Computed values

At the derived from diffusion Monte Carlo on cohesion (with LDA's fixed nodes) and from the RPA on formation and cohesion (on r²SCAN's orbitals) level, NaTeF5 (sodium pentafluorotellurate(IV)) (Pbcm, no. 57) shows a RPA underestimate of E_coh of 0.11 eV/atom.
According to derived from diffusion Monte Carlo on cohesion (with LDA's fixed nodes) and from the RPA on formation and cohesion (on r²SCAN's orbitals), Ba2MgH6 (P-3m1) has a RPA underestimate of E_coh of 0.08 eV/atom.